Simulation summary

hafnium titanium tin fluoride Hf7TiSn8F48 (Fm-3m, #225) by r2SCAN0 => volume of the conventional unit cell 5366 Å³, number of formula units Z 4
Au2Ga intermetallic (P6_3/mmc, #194) by SevenNet-l3i5 (machine-learned potential) (remark: doubtful: it relaxed to a cell whose proportions differ from the given one's by over 8%) => unit cell volume (6 atoms) 107.2 Å³, volume per atom 17.87 Å³